SSeSi (space group Ima2), conduction-band electrons by HSE06+SOC → Seebeck coefficient α for a doping density of 1e+18/cm³ at 300 K -522 uV/K, Seebeck coefficient α for a doping density of 1e+19/cm³ at 300 K -325 uV/K, Seebeck coefficient α for a doping density of 1e+20/cm³ at 300 K -139 uV/K, Seebeck coefficient α for a doping density of 1e+21/cm³ at 300 K -35 uV/K